DFT results

CdI2-type rhodium ditelluride by r2SCAN+rVV10 -> mean linear CTE at room temperature 12.8 ppm/°C, fully quasi-harmonic thermal expansion coefficient at room temperature 14.6 ppm/°C, electronic component αe of the coefficient of thermal expansion 0.1 ppm/°C, thermodynamic Gruneisen parameter (300 K) 1.20, thermal pressure coefficient at room temperature 2.0 MPa/K, volumetric expansion from zero-point vibrations relative to the static lattice 0.31 % of volume
orthorhombic MgHfN2 [Pnma], T = 300 K by r2SCAN -> frequency below which phonons contribute 50% of κL in 100 nm grains 94 cm-1, frequency below which phonons contribute 90% of κL in 100 nm grains 201 cm-1
monoclinic Na3CeBr6 [C2] by r2SCAN+U -> separation of the two highest valence bands in the VBM spin channel 1.45 eV, absolute VBM↑–VBM↓ separation 1.45 eV
Zr3Al [Pmmn] by r2SCAN -> interband part of Im ε(ω) at a photon energy of 0.5 eV 80, interband part of Im ε(ω) at a photon energy of 0.75 eV 56, interband part of Im ε(ω) at a photon energy of 1 eV 44, interband part of Im ε(ω) at a photon energy of 1.25 eV 39, interband part of Im ε(ω) at a photon energy of 1.5 eV 29, interband part of Im ε(ω) at a photon energy of 2 eV 26